DFT results

With PET-OMat-S (machine-learned potential), we obtain for trigonal AgCu₃Al₆ [P3m1, #156] a volume of the unit cell (Z = 1) of 157.2 Å³. Calculations on hexagonal Ag₃ZnIn₃ [P6₃/mmc, #194] with r²SCAN+D3(BJ)-ATM yield a unit-cell volume (14 atoms) of 281.2 Å³. With DFT (PBEsol), we obtain for tetragonal SrRu₂As₂ [I4/mmm, #139] a unit cell volume (Z = 2) of 190.3 Å³ and a volume per atom of 19.03 Å³. With rVV10, we obtain for triclinic C₁₀H₁₄MgN₄O₈ [P-1, #2] a cell volume (Z = 1) of 343.2 Å³ and a volume per atom of 9.276 Å³. With r2SCAN meta-GGA, we obtain for monoclinic Ca₄HfAs₄ [Cc, #9] a unit cell volume of 959.4 Å³ and a number of atoms in the cell of 36. With DFT (PBEsol), we obtain for RbAg2TlSe2 [Pmma] a conventional cell volume of 323.3 Å³ and a number of formula units Z of 2. Calculations on hexagonal NaBaP [P6₃/mmc, #194] with r²SCAN+rVV10 yield a volume of the conventional unit cell (Z = 2) of 168.6 Å³. Calculations on tetragonal Y₂TiSi₂ [P4/mbm, #127] with r2SCAN meta-GGA yield a unit cell volume of 212.7 Å³ and a number of formula units Z of 2. With r2SCAN meta-GGA, we obtain for cubic Zr₃TaC₄ [Pm-3m, #221] a unit cell volume (8 atoms) of 99.92 Å³. Calculations on cubic K₂Pb₂O₃ [I2₁3, #199] with r²SCAN+rVV10 yield a cell volume (28 atoms) of 582.1 Å³. With DFT (PBEsol), we obtain for monoclinic Ba₃Sc₂Bi₄ [C2/m, #12] a unit cell volume (Z = 2) of 673.0 Å³. Calculations on Ti3C2Bi2 [R-3m] with r2SCAN meta-GGA yield a volume of the unit cell (hexagonal axes, Z = 3) of 361.8 Å³.